Computed values

intermetallic ScTi4Al5 (space group P4/mmm) (in the ScTi4In5 lattice) was studied in GGA-PBEsol, where its spin polarisation near the Fermi level equals 7.40 %.